Computed values

Compound; Symmetry; Functional; Result
cubic Ga4AsN3; #215; vdW-DF-cx; "volume of the unit cell 114.4 Å³; number of formula units Z 1; volume per atom 14.30 Å³"
Pt2Si3; P63/mmc; PET-OMat-S (machine-learned potential); unit cell volume (Z = 2) 163.0 Å³
triclinic Sn2PbZnP3Sb; #1; GGA-PBEsol; "unit cell volume 213.5 Å³; number of formula units Z 1"
orthorhombic VMoSe4; #51; HSE06+D3(BJ); unit cell volume (12 atoms) 221.7 Å³
AlSb; F-43m; GGA-PBE; "volume of the unit cell 240.7 Å³; number of atoms in the cell 8"
rhombohedral ZnHgSTe; #160; LDA; conventional cell volume (hexagonal axes, 12 atoms) 298.4 Å³
SrCaO2; R-3m; rigid-ion Morse (force field); "unit cell volume (hexagonal axes) 182.4 Å³; number of formula units Z 3"
orthorhombic PtSnO4; #65; HISS; "cell volume V (12 atoms) 133.8 Å³; volume per atom 11.15 Å³"
rhombohedral MoSTe; #160; PBE+D3(BJ); "unit cell volume (hexagonal axes) 183.4 Å³; number of atoms in the cell 9; volume per atom 20.38 Å³"
NaSr2SiBr; P4mm; r²SCAN; cell volume V (Z = 1) 217.7 Å³
cubic PtNi3Si8; #221; r²SCAN; "conventional cell volume (Z = 1) 165.4 Å³; volume per atom 13.78 Å³"
orthorhombic Sr4Sb2S; #64; r²SCAN+rVV10; "conventional cell volume (28 atoms) 1019 Å³; volume per atom 36.39 Å³"